Simulation summary

MS0 gives the (110) surface of AgInHfS3 in Cmcm (10.5 Å film) a surface electron affinity of 4.23 eV.
r²SCAN gives a (10-10) slab of FeY6Si2S14 in P3 (S-terminated, with S and Y beneath, from the bulk band edges) a surface electron affinity of 4.21 eV.
HSE gives a (100) slab of MgSrF4 in Cmcm (MgSrF4-terminated, with MgSrF4 beneath, from the bulk band edges) a surface electron affinity of -0.07 eV.
HSE gives a (101) slab of ordered Mg0.25Hg0.25Cd0.5S in I-42m (terminated by half a layer of Hg, with S beneath, from the bulk band edges) a surface electron affinity of 4.89 eV.
r2SCAN+D3(BJ)-ATM gives a two-dimensional (2D) nanosheet of SrHI in P4/nmm (2 ML) a surface electron affinity of 2.39 eV.
DFT-LDA predicts that the (111) surface of Mg2C in Fm-3m (9.4 Å film) has a surface electron affinity of 1.95 eV.
r²SCAN predicts that a (100) slab of ordered Ga0.25Al0.75P in P-43m (terminated by Ga (out of GaAl), with 2 P beneath, from the bulk band edges) has a surface electron affinity of 3.58 eV.
HSE predicts that the (110) surface of wurtz-stannite AgCd2GaSe4 in Pmn21 (ending in Ag over Se, from the bulk band edges) has a surface electron affinity of 4.57 eV.
HSE predicts that a (100) slab of AgBF4 in Pnma (F-terminated, with Ag beneath, from the bulk band edges) has a surface electron affinity of 2.97 eV.
r²SCAN predicts that a (10-10) slab of AlZnLa3S7 in P63 (terminated by half a layer of Zn, with S beneath, from the bulk band edges) has a surface electron affinity of 3.07 eV.
HSE predicts that a (100) slab of InCuTe2 in Pmn21 (8.8 Å thick film) has a surface electron affinity of 3.86 eV.
r²SCAN predicts that the (11-2) surface of La2Ti2SiO9 in C2/m (ending in O over O and 2 O, from the bulk band edges) has a surface electron affinity of 3.66 eV.
HSE gives a (010) slab of LiB13C2 in Imma (terminated by half a layer of LiB, with B beneath, from the bulk band edges) a surface electron affinity of 2.14 eV.
HSE gives the (10-14) surface of Ba6SnNb4O18 in R-3m (ending in BaO over Ba, from the bulk band edges) a surface electron affinity of 0.89 eV.
HSE predicts that the (10-11) surface of Nd(ClO4)3 in P63/m (ending in O (out of 4 O) over O (out of ClO), O (out of ClO), Cl (out of ClO), O, Cl (out of ClO), 3 O (out of 4 O) and O, from the bulk band edges) (remark: 4f levels left out) has a surface electron affinity of 3.21 eV.
r²SCAN predicts that a (010) slab of CdCu2GeSe2S2 in Fmm2 (terminated by half a layer of Cu, with Se beneath, from the bulk band edges) has a surface electron affinity of 4.87 eV.